{"formula": "CdYAsO", "sg": "P4/nmm", "xc": "HSE06 hybrid DFT", "magnetic moment [μB/formula unit]": 0.00}
{"formula": "PtSc2Ge", "sg": "P21/m", "xc": "r2SCAN meta-GGA", "magnetic moment [μB/formula unit]": 0.00}
{"formula": "TlCrRb2F6", "sg": "Fm-3m", "xc": "DFT (PBE)", "remark": "other calculations of this phase find no net moment", "magnetic moment [μB/formula unit]": 3.0}
{"formula": "MoVNbWO10", "sg": "Pmm2", "xc": "DFT (PBEsol)", "remark": "another spin order may be lower", "magnetic moment [μB/formula unit]": 0.62}
{"formula": "ErPtSb", "sg": "F-43m", "xc": "HSE06 hybrid DFT", "remark": "other calculations of this phase find no net moment", "magnetic moment [μB/formula unit]": 3.0}
{"formula": "Cs2FeGaS4", "sg": "C2", "xc": "DFT-LDA", "magnetic moment [μB/formula unit]": 0.00}
{"formula": "Mg4Ru3Pt9", "sg": "Pm-3m", "xc": "r2SCAN meta-GGA", "magnetic moment [μB/formula unit]": 0.00}
{"formula": "rock-salt RbI", "sg": "Fm-3m", "xc": "r²SCAN+rVV10", "magnetic moment [μB/formula unit]": 0.00}
{"formula": "Al12Cd4BaTe3Se6S12", "sg": "Fmm2", "xc": "r2SCAN meta-GGA", "magnetic moment [μB/formula unit]": 0.00}
{"formula": "Zr3O5Te", "sg": "Pmmn", "xc": "r²SCAN+rVV10", "magnetic moment [μB/formula unit]": 0.00}
{"formula": "Sn3Cu8Li2", "sg": "P-3m1", "xc": "r²SCAN+rVV10", "magnetic moment [μB/formula unit]": 0.00}
{"formula": "YLiC3Te2", "sg": "P21/m", "xc": "r²SCAN+rVV10", "magnetic moment [μB/formula unit]": 0.00}
{"formula": "Ag2ZnGeSeS3", "sg": "Cm", "xc": "r2SCAN meta-GGA", "magnetic moment [μB/formula unit]": 0.00}
{"formula": "Sr5ZrTi4O15", "sg": "R-3m", "xc": "HSE06 hybrid DFT", "magnetic moment [μB/formula unit]": 0.00}
{"formula": "GaCo6Cu5", "sg": "Cmmm", "xc": "HSE06 hybrid DFT", "remark": "doubtful: it relaxed to a cell whose proportions differ from the given one's by over 8%; another spin order may be lower", "magnetic moment [μB/formula unit]": 12.14}
{"formula": "GaMnInF6", "sg": "P312", "xc": "DFT (PBEsol)", "magnetic moment [μB/formula unit]": 5.00}
{"formula": "Al2CoTi", "sg": "P4/mmm", "xc": "HSE06 hybrid DFT", "remark": "other calculations of this phase find no net moment", "magnetic moment [μB/formula unit]": 1.64}
{"formula": "Pd2TbSi2", "sg": "I4/mmm", "xc": "r2SCAN meta-GGA", "remark": "4f moments left out", "magnetic moment [μB/formula unit]": 0.00}
{"formula": "double perovskite RuNiY2O6", "xc": "r²SCAN+U", "magnetic moment [μB/formula unit]": 0.00}
{"formula": "VCo4Ge", "sg": "Pmc21", "xc": "r2SCAN meta-GGA", "remark": "doubtful: the cells may differ in a second way, such as a distortion that only some of them made, so their differences needn't come from the stated change; another spin order may be lower", "magnetic moment [μB/formula unit]": 2.13}
{"formula": "MgSr2BaO4", "sg": "Cmmm", "xc": "r2SCAN meta-GGA", "magnetic moment [μB/formula unit]": 0.00}
{"formula": "Fe4MnTa", "sg": "P-6m2", "xc": "DFT (PBE)", "remark": "another spin order may be lower", "magnetic moment [μB/formula unit]": 9.97}
{"formula": "CaHI", "sg": "P4/nmm", "xc": "r²SCAN+rVV10", "magnetic moment [μB/formula unit]": 0.00}
{"formula": "ScRbCl2F2", "sg": "P4/mmm", "xc": "r2SCAN meta-GGA", "magnetic moment [μB/formula unit]": 0.00}
{"formula": "Sc2GeO5", "sg": "C2/c", "xc": "HSE06 hybrid DFT", "magnetic moment [μB/formula unit]": 0.00}
{"formula": "BaGdZn", "sg": "Pnma", "xc": "PBE+U", "remark": "another spin order may be lower", "magnetic moment [μB/formula unit]": 7.92}
{"formula": "Mn12Zr", "sg": "C2", "xc": "r2SCAN meta-GGA", "magnetic moment [μB/formula unit]": 0.00}
{"formula": "MgZnS2", "sg": "I-42d", "xc": "r2SCAN meta-GGA", "magnetic moment [μB/formula unit]": 0.00}
{"formula": "Sr2MgCdAs2Te", "sg": "R3m", "xc": "r²SCAN+rVV10", "magnetic moment [μB/formula unit]": 0.00}
{"formula": "Mg2CdZn7Te2O16", "sg": "C2221", "xc": "HSE06 hybrid DFT", "magnetic moment [μB/formula unit]": 0.00}
{"formula": "CoRuAg3Cu3", "sg": "P2/m", "xc": "HSE12", "remark": "another spin order may be lower", "magnetic moment [μB/formula unit]": 3.14}
{"formula": "Ni6ScSi4", "sg": "P-6m2", "xc": "r2SCAN meta-GGA", "magnetic moment [μB/formula unit]": 0.00}